We ran DFT-r2SCAN on Mg<sub>2</sub>ZrRh<sub>2</sub> intermetallic in Cmmm, #65 and found that its average Bader charge of Mg is 1.24 e, its average Bader charge of Zr is 1.64 e and its average Bader charge of Rh is -2.06 e.

We ran r²SCAN+U on Mn<sub>3</sub>Cr<sub>4</sub>CmO<sub>12</sub> in Im-3, #204 and found that its average Bader charge of Mn is 1.80 e, its average Bader charge of Cr is 1.89 e, its Bader partial charge averaged over Cm sites is 2.15 e and its average Bader charge of O is -1.26 e.